Computed values

r2SCAN+rVV10 run on AuSn2Se (R-3m) finished: density of states at the Fermi energy including spin-orbit interaction = 0.43 per eV per atom